Calculations on the (111) facet of La3Si6N11 [P4bm] (outermost layer La, subsurface 2 N, from the bulk band edges) with hybrid DFT (HSE06) yield a surface ionization energy of 4.11 eV. Calculations on the (010) surface of ZnSe [Pmmn] (12.3 Å film) with DFT (r2SCAN) yield a surface ionization energy of 5.85 eV. Experiment gives ZnSe (F-43m) a surface ionisation energy of 6.82 eV (vacuum-cleaved surface). With hybrid DFT (HSE06), we obtain for the (01-12) surface of Ba4PtO6 [R-3c] (ending in half a plane of Ba over O, from the bulk band edges) (remark: The ionisation energy lies outside the usual range, so it may be wrong) a surface ionization energy of 1.68 eV. With DFT (r2SCAN), we obtain for the (110) facet of TaTl3S4 [I-43m] a surface ionization energy of 5.68 eV.